Simulation summary

- CdCuTiSe4 (I-4, No. 82): LDA cell volume V (Z = 2) 324.2 Å³
- SrCa3Zn4O8 (Pm): MACE-MPA-0 (machine-learned potential) unit cell volume 206.7 Å³, number of atoms in the cell 16